At the HSE06+SOC level, hole carriers in Ag2HgSnTe2S2 (No. 5) shows a Seebeck coefficient at 300 K (doping 1e+18 per cm³) of 398 μV/K, a Seebeck coefficient at 300 K (doping 1e+19 per cm³) of 224 μV/K, a Seebeck coefficient at 300 K (doping 1e+20 per cm³) of 119 μV/K and a Seebeck coefficient at 300 K (doping 1e+21 per cm³) of 62 μV/K.